Computed values

## LaAgO$_3$ (lanthanum silver oxide) [Pbcm, orthorhombic], element: O
r2SCAN meta-GGA results
energy of a vacancy of O in a face: 1.19 eV

## orthorhombic strontium dihydride
r2SCAN meta-GGA results
mean phonon frequency (Sr): 119 cm-1
mean phonon frequency (H): 802 cm-1

## LiSr$_4$B$_3$N$_6$ [Im-3m, cubic]
r2SCAN meta-GGA results
bulk modulus: 79 GPa

## RbTlPuSe$_3$ (rubidium thallium plutonium selenide) [P2$_1$/m, monoclinic]
r2SCAN+rVV10 results
mean Bader charge (Rb): 0.80 e
mean Bader charge (Tl): 0.51 e
mean Bader charge (Pu): 1.81 e
mean Bader charge (Se): -1.04 e

## SrS (100) covered by CdSnAs$_2$ (100)
r2SCAN+rVV10 with HSE06 band edges results
valence offset (film less substrate): 0.377 eV
conduction offset (film less substrate): -2.85 eV

## bismuth orthoborate [P2$_1$/c, monoclinic], Sn dopant on a Bi site
r2SCAN with HSE06 band edges results
transition level above valence band (+1/-1): 2.14 eV
transition level below conduction band (+1/-1): 2.29 eV

## Rb3LiNp2S6 [C2/m]
HSE06 hybrid DFT results
calculated least direct gap: 2.53 eV

## GaGeSbSe [P3m1, trigonal]
r2SCAN+rVV10 and r2SCAN results
largest longitudinal e: 0.31 C/m²
largest longitudinal d: 10.9 pC/N
largest shear d: 13.0 pC/N
size of hydrostatic d: 4.1 pC/N
largest longitudinal g: 124 mV m/N
largest thickness coupling k2: 1.2 %

## ordered Hf$_{0.5}$Zr$_{0.5}$O$_2$ [P2$_1$/c, monoclinic]
an optimally tuned hybrid with spin-orbit coupling results
calculated band gap: 6.1 eV

## CeOBr$_2$ [P2$_1$/m, monoclinic]
r2SCAN + spin-orbit coupling results
r2SCAN gap with the coupling: 1.07 eV

## Nb-V-Cr compound Nb$_2$VCr [P4/mmm, tetragonal]
vdW-DF3-opt1 results
density of states within about 0.2 eV of the Fermi level: 1.373 states/eV per atom
mean Fermi velocity: 4.053 10⁵ m/s

## AgAlSi$_3$O$_8$ [P-1, triclinic], at 300 K
r2SCAN meta-GGA results
lattice thermal conductivity within one 100 nm grain (b): 1.5 W/(m K)
lattice thermal conductivity within one 100 nm grain (c): 1.4 W/(m K)

## CuNiSe$_2$ (copper nickel selenide) [P-1, triclinic]
r2SCAN meta-GGA results
states at the Fermi level: 0.37 per eV per atom

## half-Heusler DyPdBi, vacant Bi site, in the growth that favours it most
r2SCAN with HSE06 band edges results
formation energy with Fermi level in mid gap: 3.11 eV

## Y2MgZn3Ga4 [P-4m2]
r2SCAN meta-GGA results
interband ε2 (0.5 eV): 53
interband ε2 (0.75 eV): 30
interband ε2 (1 eV): 30
interband ε2 (1.25 eV): 27
interband ε2 (1.5 eV): 33
interband ε2 (2 eV): 26

## Hf-Pt-Cu compound HfPt$_8$Cu$_2$ [C2/m, monoclinic]
r2SCAN meta-GGA results
interband ε2 (0.5 eV): 109
interband ε2 (0.75 eV): 72
interband ε2 (1 eV): 62
interband ε2 (1.25 eV): 57
interband ε2 (1.5 eV): 46
interband ε2 (2 eV): 25

## TlPuSiS4 [P-1]
r2SCAN+rVV10 results
formation energy: -1.3 eV/atom

## LaYAu$_2$Ge$_2$ (lanthanum yttrium gold germanide) [P3m1, trigonal]
r2SCAN meta-GGA results
elastic constant (C11): 182 GPa
elastic constant (C12): 78.1 GPa
elastic constant (C13): 64.1 GPa
elastic constant (C33): 102 GPa
elastic constant (C44): 49.3 GPa
elastic constant (C14): 5.0 GPa

## MgZr$_4$SnC$_2$ (magnesium zirconium tin carbide) [P-6m2, hexagonal]
r2SCAN meta-GGA results
field gradient Vzz (C): 0.13 ×10²¹ V/m²
field gradient's asymmetry (C): 0.00

## Na2In2GeS6 [Cc]
r2SCAN meta-GGA results
formation energy: -0.9 eV/atom

## Si$_2$(CN$_2$)N$_2$ [Aea2, orthorhombic], P dopant on a Si site
r2SCAN with HSE06 band edges results
transition level above valence band (+1/-1): 3.74 eV
transition level below conduction band (+1/-1): 2.03 eV

## Nb-Ru compound NbRu$_3$ [P6$_3$/mmc, hexagonal]
r2SCAN meta-GGA results
formation energy: -0.1 eV/atom

## Ba$_2$CoRuO$_6$ (barium cobalt ruthenium oxide) [C2/m, monoclinic]
HSE06 hybrid DFT results
calculated least direct gap: 2.31 eV

## ZrSSe on HfS2
r2SCAN+rVV10 results
binding energy: 13.76 meV/Å²
spacing: 3.351 Å
interface dipole: 0.017 eV

## Y2RhGa6 [P-3m1]
r2SCAN meta-GGA results
nearest neighbours (Rh–Ga): 2.53 Å
nearest neighbours (Y–Ga): 3.05 Å

## Ba-In-Ga compound BaIn$_2$Ga$_4$ [Immm, orthorhombic]
r2SCAN meta-GGA results
states at the Fermi level per eV per atom of its element (Ba 5d): 0.66
states at the Fermi level per eV per atom of its element (In 5s): 0.080
states at the Fermi level per eV per atom of its element (In 5p): 0.27
states at the Fermi level per eV per atom of its element (Ga 4s): 0.043
states at the Fermi level per eV per atom of its element (Ga 4p): 0.26

## RbCu$_3$O$_2$ (rubidium copper oxide) [P-3m1, trigonal]
r2SCAN meta-GGA results
field gradient Vzz (Rb): 0.81 ×10²¹ V/m²
field gradient's asymmetry (Rb): 0.00
quadrupole coupling size (Rb): 2.63 MHz
highest NQR line (Rb): 1.31 MHz
field gradient Vzz (Cu): -7.13 ×10²¹ V/m²
field gradient's asymmetry (Cu): 0.10

## NiCoS$_4$ (nickel cobalt sulfide) [P2/m, monoclinic]
r2SCAN+rVV10 results
volume: 15 Å³/atom

## Ag-Al compound Ag$_5$Al$_6$ [Immm, orthorhombic]
MACE-MPA-0 (machine-learned potential) results
remark: doubtful: it relaxed to a cell whose proportions differ from the given one's by over 8%
bulk modulus: 76 GPa

## Cu6NbTe8W [P-4m2]
HSE06 hybrid DFT results
sizes of the largest moments within atomic spheres (W): 0.58 μB

## Y-Zr-Cu compound YZr$_2$Cu$_6$ [P6/mmm, hexagonal]
r2SCAN meta-GGA results
bulk modulus: 111 GPa

## Co-Ir-Ga compound CoIr$_5$Ga$_4$ [P4/mmm, tetragonal]
r2SCAN meta-GGA results
unscreened plasma energy of free electrons: 4.01 eV
least unscreened plasma energy over polarisations: 3.42 eV
lowest plasmon: 20.27 eV
sunlight absorbed by an opaque piece: 46 %
daylight through a 10 nm film: 23 %
width of hyperbolic range: 0.00 eV